DFT results

We ran r2SCAN meta-GGA on Bi2 O11 Sr6 (space group P1, No. 1) and found that its hole mass (at 8° from a) is 2.5 m_e and its hole mass (at 10° from the normal to the ac plane) is 4.4 m_e.
When Bi1 O3 V1 (space group P2_1/c, No. 14) is calculated with r2SCAN+U, the hole mass (along b) is 1.9 m_e, the hole mass (at 27° from the normal to the bc plane) is 2.7 m_e and the hole mass (at 27° from c) is 4.4 m_e.
When Ba4 Ge1 S8 Si1 (space group Pmc2_1, No. 26) is calculated with r2SCAN+rVV10, the hole mass (along a) is 0.67 m_e, the hole mass (along b) is 2.1 m_e and the hole mass (along c) is 3.2 m_e.
We ran r2SCAN meta-GGA on Al2 C1 O1 (space group R-3m, No. 166) and found that its hole mass (in the ab plane) is 0.72 m_e.
When NH4SmHP3O10 (space group P-1) is calculated with r2SCAN+rVV10, the hole mass (at 16° from [1−11]) is 4.0 m_e, the hole mass (at 11° from [10−1]) is 5.9 m_e and the hole mass (at 13° from b) is 18 m_e.
We ran r2SCAN meta-GGA on TmBi2O4Br (space group P4/mmm) and found that its hole mass (in the ab plane) is 1.0 m_e and its hole mass (along c) is 0.82 m_e.
When Ge1 K2 Np1 Te4 (space group P2/m, No. 10) is calculated with r2SCAN+rVV10, the hole mass (along a) is 0.54 m_e, the hole mass (along b) is 1.2 m_e and the hole mass (normal to the ab plane) is 12 m_e.
When Ag2 H1 Ni3 O12 P3 (space group Ima2, No. 46) is calculated with r2SCAN+U, the hole mass (along b) is 1.5 m_e and the hole mass (along c) is 2.6 m_e.
We ran r2SCAN meta-GGA on Cs2 Er1 F6 K1 (space group I4/m, No. 87) and found that its hole mass (in the ab plane) is 21 m_e and its hole mass (along c) is 28 m_e.
When Al10Si2O19 (space group Pm) is calculated with r2SCAN meta-GGA, the hole mass (along b) is 9.8 m_e.
We ran r2SCAN+U+rVV10 on Br3 Fr1 Mn1 (space group P6_3/mmc, No. 194) and found that its hole mass (in the ab plane) is 3.2 m_e and its hole mass (along c) is 24 m_e.
When At1 Cl1 K2 (space group R-3m, No. 166) is calculated with r2SCAN+rVV10, the hole mass (in the ab plane) is 1.4 m_e.
We ran r2SCAN meta-GGA on Ca2 F6 Sr1 (space group I4/mmm, No. 139) and found that its hole mass (in the ab plane) is 2.5 m_e and its hole mass (along c) is 3.6 m_e.
We ran r2SCAN meta-GGA on Gd1 K2 Nb2 O8 Rb1 (space group P-3m1, No. 164) and found that its hole mass (in the ab plane) is 5.5 m_e and its hole mass (along c) is 6.7 m_e.
We ran r2SCAN+rVV10 on InSeI (space group P3m1) and found that its hole mass (in the ab plane) is 2.1 m_e and its hole mass (along c) is 0.44 m_e.
When At1 Br4 Na5 (space group C2/m, No. 12) is calculated with r2SCAN+rVV10, the hole mass (along b) is 0.32 m_e.
We ran r2SCAN+rVV10 on Ba1 Cs1 Nb1 O4 (space group P2_1/m, No. 11) and found that its hole mass (along b) is 6.8 m_e and its hole mass (normal to the bc plane) is 49 m_e.
We ran r2SCAN meta-GGA on Ba1 O6 Sn1 Te1 (space group P312, No. 149) and found that its hole mass (in the ab plane) is 6.6 m_e and its hole mass (along c) is 4.1 m_e.
When C10H20N2NiS4 (space group P2_1/c, No. 14) is calculated with r2SCAN+rVV10, the hole mass (along a) is 4.2 m_e.
We ran r2SCAN+rVV10 on Hg1 Li1 Na1 Se2 (space group C2/m, No. 12) and found that its hole mass (along b) is 0.21 m_e, its hole mass (along [101]) is 1.8 m_e and its hole mass (at 25° from c) is 15 m_e.
When Ac2 Np1 Rb3 S6 (space group C2/m, No. 12) is calculated with r2SCAN+rVV10, the hole mass (at 4° from a) is 20 m_e and the hole mass (along b) is 32 m_e.
When C6H4CuN4O2 (space group P21/c) is calculated with r2SCAN+rVV10, the hole mass (at 4° from c) is 22 m_e.
We ran r2SCAN+rVV10 on Cl6 Pb1 Rb1 Tm1 (space group P312, No. 149) and found that its hole mass (in the ab plane) is 8.0 m_e and its hole mass (along c) is 10 m_e.
When Ag1 Pa1 S4 V1 (space group Imma, No. 74) is calculated with r2SCAN meta-GGA, the hole mass (along b) is 1.8 m_e, the hole mass (along c) is 2.1 m_e and the hole mass (along a) is 26 m_e.